Simulation summary

| Compound | Symmetry | System | Functional | Remark | Result |
|---|---|---|---|---|---|
| Zn2ZrN2 | P-3m1 | cell parameters taken from Mg2ZrN2 | r2SCAN | - | electronic DOS in a window of about ±0.2 eV centered on the Fermi energy 0.094 states/eV per atom |
| Hf2TaSi2 | P4/mbm | (100) surface, 6.8 Å film | PBEsol | - | electronic DOS in a window of about ±0.2 eV centered on the Fermi energy 0.881 states/eV per atom |
| AuCu | Pm-3m | under biaxial strain of +2.4% in the (001) plane, other dimensions fixed | LDA | - | electronic DOS in a window of about ±0.2 eV centered on the Fermi energy 0.319 states/eV per atom; ⟨v_F⟩ 10.41 10⁵ m/s |
| BaN2 | C2/c | - | PBEsol | - | electronic DOS in a window of about ±0.2 eV centered on the Fermi energy 0.458 states/eV per atom |
| Ti4IrAu | P4/mmm | cell parameters taken from Ti4IrCu | MS0 | - | electronic DOS in a window of about ±0.2 eV centered on the Fermi energy 0.440 states/eV per atom |
| Mn2Ge | P6_3/mmc | (0001) biaxial strain, ε = +0.5% | HSE06 | - | electronic DOS in a window of about ±0.2 eV centered on the Fermi energy 0.611 states/eV per atom; spin polarization near E_F -51.24 %; maximum atom-resolved spin moment 4.268 Bohr magnetons |
| CoCuBi3 | P6_3mc | - | vdW-DF-C09 | - | electronic DOS in a window of about ±0.2 eV centered on the Fermi energy 0.802 states/eV per atom |
| Ge2TeSe6 | C2/m | (010) biaxial strain, ε = -0.8% | r2SCAN+rVV10 | - | electronic DOS in a window of about ±0.2 eV centered on the Fermi energy 0.145 states/eV per atom; E_strain 0.754 meV atom⁻¹; average in-plane stress (tensile positive) -0.536 GPa |
| Sc2Pt5Zn | - | slab model of the (100) surface, around 8 Å in thickness, indices relative to the ordered structure's axes, outermost Pt exchanged for Pd | HSE06 | - | electronic DOS in a window of about ±0.2 eV centered on the Fermi energy 0.293 states/eV per atom |
| Nb3MoRu2 | Cmmm | (001) biaxial strain, ε = +0.75% | SOGGA | - | electronic DOS in a window of about ±0.2 eV centered on the Fermi energy 0.737 states/eV per atom; E_strain 1.854 meV atom⁻¹; average in-plane stress (tensile positive) 2.921 GPa |
| Pt3C | P6_322 | - | PBEsol | - | electronic DOS in a window of about ±0.2 eV centered on the Fermi energy 0.562 states/eV per atom |
| Zr2VAlN2 | Imm2 | - | HSE06 | doubtful: the average over energy may be far from the value at the Fermi level itself, and can even change the other way | electronic DOS in a window of about ±0.2 eV centered on the Fermi energy 0.513 states/eV per atom |
| (110)-oriented TiAu2Al surface | Fm-3m | 11.3-Å-thick slab | PBEsol | - | electronic DOS in a window of about ±0.2 eV centered on the Fermi energy 0.774 states/eV per atom |
| PrAgAl3 | I4mm | (100) biaxial strain, ε = +1.5% | PBEsol | - | electronic DOS in a window of about ±0.2 eV centered on the Fermi energy 1.779 states/eV per atom; spin polarization near E_F 81.62 %; maximum atom-resolved spin moment 2.111 Bohr magnetons; E_strain 3.787 meV atom⁻¹ |
| FeCoNi4 | Pmm2 | (110) surface, 8.0 Å film | r2SCAN | - | electronic DOS in a window of about ±0.2 eV centered on the Fermi energy 0.866 states/eV per atom; spin polarization near E_F -65.89 %; maximum atom-resolved spin moment 3.200 Bohr magnetons |
| (100)-oriented LaAgCuGe2 surface | I-4m2 | 8.5-Å-thick slab | vdW-DF3-opt2 | - | electronic DOS in a window of about ±0.2 eV centered on the Fermi energy 0.546 states/eV per atom |
| VMoS2Se2 | P-6m2 | - | LDA | - | electronic DOS in a window of about ±0.2 eV centered on the Fermi energy 0.634 states/eV per atom; spin polarization near E_F -11.25 %; maximum atom-resolved spin moment 0.235 Bohr magnetons |
| Pd4Au | Immm | under biaxial strain of +1.5% in the (010) plane, other dimensions fixed | HSE06 | - | electronic DOS in a window of about ±0.2 eV centered on the Fermi energy 0.951 states/eV per atom |
| Y2CoMnCSi2 | Cm | - | PBEsol | - | electronic DOS in a window of about ±0.2 eV centered on the Fermi energy 0.484 states/eV per atom |
| HgTiPt6 | P4/mmm | - | rMS-RPBEl | - | electronic DOS in a window of about ±0.2 eV centered on the Fermi energy 0.741 states/eV per atom |
| NiRhTe | F-43m | - | WC | - | electronic DOS in a window of about ±0.2 eV centered on the Fermi energy 1.077 states/eV per atom; ⟨v_F⟩ 3.820 10⁵ m/s |
| HfTa2NbC4 | Pmm2 | - | HSE06 | - | electronic DOS in a window of about ±0.2 eV centered on the Fermi energy 0.267 states/eV per atom |
| Ba2IrO6 | Fm-3m | (110) biaxial strain, ε = +4.5% | optB86b-vdW | - | electronic DOS in a window of about ±0.2 eV centered on the Fermi energy 0.667 states/eV per atom |
| TaCr2C2 | R-3m | - | optPBE-vdW | - | electronic DOS in a window of about ±0.2 eV centered on the Fermi energy 0.987 states/eV per atom |
| CsCl-type CoGa | - | under uniaxial strain of +1.2% in the [001] direction | r2SCAN | doubtful: the average over energy may be far from the value at the Fermi level itself, and can even change the other way | electronic DOS in a window of about ±0.2 eV centered on the Fermi energy 0.606 states/eV per atom |
| (110)-oriented Sc2AgGa surface | P4/mmm | 9.3-Å-thick slab | HSE06 | - | electronic DOS in a window of about ±0.2 eV centered on the Fermi energy 0.597 states/eV per atom |
| YAl2 | P6/mmm | (0001) biaxial strain, ε = -2% | PBEsol | - | electronic DOS in a window of about ±0.2 eV centered on the Fermi energy 0.406 states/eV per atom; ⟨v_F⟩ 5.948 10⁵ m/s; average in-plane stress (tensile positive) -3.419 GPa |
| LiRh2Al | Fm-3m | - | optB86b-vdW | - | electronic DOS in a window of about ±0.2 eV centered on the Fermi energy 0.685 states/eV per atom; ⟨v_F⟩ 5.537 10⁵ m/s |
| NiPt2Ge2 | P4/mbm | P = 5 GPa | GAM | doubtful: it relaxed to a cell whose proportions differ from the given one's by over 8% | electronic DOS in a window of about ±0.2 eV centered on the Fermi energy 0.216 states/eV per atom |
| TiSiSb | - | slab model of the (100) surface, around 9 Å in thickness, indices relative to the ordered structure's axes, outermost Ti exchanged for Zr | PBEsol | - | electronic DOS in a window of about ±0.2 eV centered on the Fermi energy 0.671 states/eV per atom |
| Pd2Te2SeS | P3m1 | sheet, 1 layer | rev-vdW-DF2 | - | electronic DOS in a window of about ±0.2 eV centered on the Fermi energy 0.413 states/eV per atom |
| PdSn4 | Ccce | +3% uniaxial deformation along [100], cell otherwise fixed | vdW-DF-C09 | doubtful | electronic DOS in a window of about ±0.2 eV centered on the Fermi energy 0.433 states/eV per atom |